| crystal | symmetry | functional | result |
|---|---|---|---|
| 2H delafossite AgInO2 | - | r²SCAN shifted to the HSE06 gap | ordinary-ray index of refraction at a wavelength of 589 nm 2.26; RI at 589 nm (along c) 2.17 |
| C11H8Cl2N2OS | P-1, #2 | r²SCAN+rVV10 shifted to the HSE06 gap | n (λ = 589 nm, E at 35° to c) 1.70; index of refraction at 589 nm approximately perpendicular to the bc-plane 1.84; principal refractive index at 589 nm (39° from b) 2.05 |
| Np1 O3 Ra1 | Imma, #74 | r²SCAN shifted to the HSE06 gap | a-axis refractive index at 589 nm 2.06; refractive index at 589 nm for light polarized along b 2.06; RI at 589 nm (along c) 2.07 |
| KPdPuS3 | Cmcm | r²SCAN shifted to the HSE06 gap | a-axis refractive index at 589 nm 2.71; refractive index at 589 nm for light polarized along b 2.51; RI at 589 nm (along c) 2.89 |
| Ag3 Cl2 Co1 F6 | P-1, #2 | r²SCAN+U shifted to the HSE06 gap | n (λ = 589 nm, E at 38° to a) 0.57; principal refractive index at 589 nm (8° from b) 1.84; n (λ = 589 nm, E at 51° to c) 2.09 |
| O5 P1 Ru1 | C2/c, #15 | r²SCAN shifted to the HSE06 gap | index of refraction at 589 nm approximately perpendicular to the bc-plane 2.73; refractive index at 589 nm for light polarized along b 3.01; n (λ = 589 nm, E at 4° to c) 4.87 |
| Bi1 Er1 O4 | C2/c, #15 | r²SCAN shifted to the HSE06 gap | refractive index at 589 nm for light polarized along b 2.37; index of refraction at 589 nm approximately perpendicular to the bc-plane 2.41; n (λ = 589 nm, E at 6° to c) 2.50 |
| La2 O6 W1 | P2_1/c, #14 | r²SCAN shifted to the HSE06 gap | n (λ = 589 nm, E at 4° to c) 2.08; index of refraction at 589 nm approximately perpendicular to the bc-plane 2.12; refractive index at 589 nm for light polarized along b 2.15 |
| La6 O8 Se1 | R-3, #148 | r²SCAN shifted to the HSE06 gap | ordinary-ray index of refraction at a wavelength of 589 nm 2.16; RI at 589 nm (along c) 2.14 |
| Sr2AgGaF8 | C2/m | r²SCAN shifted to the HSE06 gap | refractive index at 589 nm for light polarized along b 1.50; a-axis refractive index at 589 nm 1.50; n(589 nm, E ⊥ ab) 1.51 |
| Tl2HgReCl8 | P-1 | r²SCAN+rVV10 shifted to the HSE06 gap | n (λ = 589 nm, E at 29° to a) 2.01; n (λ = 589 nm, E at 12° to c) 2.04; refractive index at 589 nm nearly normal to the ac plane 2.12 |
| C14H17NO3 | Cc, #9 | r²SCAN+rVV10 shifted to the HSE06 gap | n (λ = 589 nm, E at 25° to c) 1.63; refractive index at 589 nm for light polarized along b 1.83; n (λ = 589 nm, E at 31° to a) 1.88 |
| Ba2 F2 O1 Se2 V2 | I4/mmm, #139 | r²SCAN shifted to the HSE06 gap | ordinary-ray index of refraction at a wavelength of 589 nm 2.36; RI at 589 nm (along c) 2.16 |
| Ag1 Ca2 Fe1 O3 Se1 | P4/nmm, #129 | r²SCAN shifted to the HSE06 gap | ordinary-ray index of refraction at a wavelength of 589 nm 2.65; RI at 589 nm (along c) 2.66 |
| Cl5 Cs2 O1 U1 | I4mm, #107 | r²SCAN+U shifted to the HSE06 gap | ordinary-ray index of refraction at a wavelength of 589 nm 1.70; RI at 589 nm (along c) 1.72 |
| Ag1 Cl6 I1 Na2 | P1, #1 | r²SCAN+rVV10 shifted to the HSE06 gap | n (λ = 589 nm, E at 53° to a) 1.75; principal refractive index at 589 nm (37° from b) 2.54; n (λ = 589 nm, E at 21° to c) 4.15 |